Simulation summary

Within r2SCAN+rVV10, Cr5Cu (Cmmm) is found to have a unit-cell volume (Z = 2) of 135.6 Å³ and a volume per atom of 11.30 Å³.
Within PET-OMat-S+D3(BJ) (machine-learned potential), GaAsP2 (Cm) is found to have a unit cell volume of 455.2 Å³ and a number of atoms in the cell of 24.
GaGeF7 (P-1) was studied in r2SCAN+rVV10, where its cell volume (Z = 6) equals 609.1 Å³ and its volume per atom equals 11.28 Å³.
MgHg6Se5Te2 (R3m) was studied in GGA-PBEsol, where its unit-cell volume (hexagonal axes, Z = 3) equals 1266 Å³.
MgV2O2F8 (C2/m) was studied in DFT-LDA, where its volume of the conventional unit cell equals 336.0 Å³ and its number of atoms in the cell equals 26.
Within AM05, Al2O3 (P63/mmc) is found to have a cell volume of 91.92 Å³, a number of atoms in the cell of 10 and a volume per atom of 9.192 Å³.
MoPt2-type VNi2 was studied in GGA-PBE, where its unit-cell volume equals 68.84 Å³, its number of atoms in the cell equals 6 and its volume per atom equals 11.47 Å³.
CeHg3Se2F6 (P321) was studied in r2SCAN+D4, where its cell volume V equals 213.0 Å³ and its number of formula units Z equals 1.